DFT results

With DFT (r2SCAN), we obtain for interstitial hydrogen segregated at the NiSi0.5Ge0.5(10-1)/Si0.5Ge0.5(111) interface (areal density 1.88 × 10¹⁴ cm⁻²) (remark: an idealized interface; this method failed its lab check) an energy of segregation to the interface from within Si0.5Ge0.5 of -1.54 eV, an energy of segregation to the interface from within NiSi0.5Ge0.5 of -0.71 eV and a partitioning energy (bulk NiSi0.5Ge0.5 minus bulk Si0.5Ge0.5) of -0.83 eV.

Calculations on substitutional Ni on the Ti site at the C54-TiSi2(311)/Si(111) interface (areal density 0.43 × 10¹⁴ cm⁻²) with DFT (r2SCAN) (remark: another sort of site lies lower; the contact is strongly strained; an idealized interface; this method failed its lab check) yield a difference in dopant formation energy, interface minus bulk C54-TiSi2 of -1.51 eV.

Calculations on Cl in an interstitial site at the interface between PtSi(110) and the Si(111) substrate (areal density 1.3 × 10¹⁴ cm⁻²) with hybrid DFT (HSE06) (remark: another sort of site lies lower; a lone dopant may differ; an idealized interface; the same calculation in r2SCAN failed its lab check) yield an energy of segregation from the silicon interior to the interface of -2.58 eV, an energy of segregation to the interface from within PtSi of -5.50 eV, a transfer energy from bulk Si to bulk PtSi of 2.92 eV and a change in the conduction-band Schottky barrier with dopant segregation (doped − undoped) of 0.00 eV.

Calculations on Te_As substitutional defect at the interface between TiN(001) and In0.5Ga0.5As(001) (areal density 1.44 × 10¹⁴ cm⁻²) with hybrid DFT (HSE06) (remark: the reference site may not be converged; an idealized interface; the same calculation in r2SCAN failed its lab check on Si and Ge) yield an energy of segregation to the interface from within In0.5Ga0.5As of -1.18 eV.

Calculations on Si(001)/TiN(001) heterointerface with Ga atoms occupying Si sites (areal density 1.35 × 10¹⁴ cm⁻²) with DFT (r2SCAN) (remark: an idealized interface; this method failed its lab check) yield an energy of segregation from the silicon interior to the interface of -1.21 eV and a change in the conduction-band Schottky barrier with dopant segregation (doped − undoped) of 0.12 eV.

Calculations on chlorine at an interfacial interstitial position in the TiN(001)/Si(001) contact (areal density 1.35 × 10¹⁴ cm⁻²) with DFT (r2SCAN) (remark: the contact is strongly strained; a lone dopant may differ; an idealized interface; this method failed its lab check) yield an energy of segregation from the silicon interior to the interface of -3.40 eV, an energy of segregation to the interface from within TiN of -10.39 eV and a transfer energy from bulk Si to bulk TiN of 6.99 eV.

With DFT (r2SCAN), we obtain for Si→Ga substitution at the WSi2(110)/Si(111) junction interface (areal density 1.95 × 10¹⁴ cm⁻²) (remark: a nearly equal site gives another shift; the contact is strongly strained; an idealized interface; this method failed its lab check) an energy of segregation from the silicon interior to the interface of -0.76 eV, an energy of segregation to the interface from within WSi2 of -0.70 eV and a transfer energy from bulk Si to bulk WSi2 of -0.07 eV.

With hybrid DFT (HSE06), we obtain for Si→Bi substitution at the MoSi2(110)/Si(001) junction interface (areal density 1.12 × 10¹⁴ cm⁻²) (remark: a nearly equal site gives another shift; the reference site may not be converged; an idealized interface; the same calculation in r2SCAN failed its lab check) an energy of segregation from the silicon interior to the interface of -1.04 eV, an energy of segregation to the interface from within MoSi2 of -3.26 eV and a transfer energy from bulk Si to bulk MoSi2 of 2.22 eV.